[AM05] CrSi (space group Pm3̄m) (remark: another spin order may be lower): magnetic moment = 0.74 μB per formula unit
[r2SCAN] CsSrCuC₄ (space group Cm): net magnetisation = 0.00 μB per formula unit
[HSE06] stannite Cu2CdGeSe4 (space group I-42m): total spin moment = 0.00 μB per formula unit
[r2SCAN] NiPd₂B (space group Pnma): net magnetic moment = 0.00 μB/formula unit
[LAK] SmMn₂Si₂ (space group I4/mmm) (remark: other calculations of this phase find no net moment): total spin moment = 10.03 μB/formula unit
[r2SCAN] ZnInON (space group P3m1): magnetic moment per formula unit = 0.00 μB
[r2SCAN+rVV10] KNa3Cd2Bi2O (space group Immm): net magnetisation = 0.00 μB per formula unit
[PBE] V5O12 (space group C2) (remark: other calculations of this phase find no net moment): total spin moment per formula unit = 1.00 μB
[r2SCAN+rVV10] PbSn₃Nb₄O₁₂F₄ (space group P1): net moment = 0.00 μB/formula unit
[r2SCAN+rVV10] KMgPuBr₆ (space group P3̄1c): magnetic moment = 5.00 μB/formula unit
[r2SCAN+rVV10] Mg₃SbP (space group P6₃cm): total spin moment = 0.00 μB per formula unit
[r2SCAN] KFeTi₃O₈ (space group Cm): total magnetic moment = 0.00 μB per formula unit
[r2SCAN+rVV10] TiPdGe (space group F4̄3m): total magnetic moment = 0.00 μB per formula unit
[r2SCAN] KNa₂Pb₃Mg₃In₃Se₁₂ (space group Imma): total magnetic moment = 0.00 μB/formula unit
[PBEsol] FeNi₅ (space group P3̄m1) (remark: another spin order may be lower): total spin moment per formula unit = 2.60 μB
[PBE] LaCo₃PtC (space group P6/mmm): magnetic moment = 0.00 μB/formula unit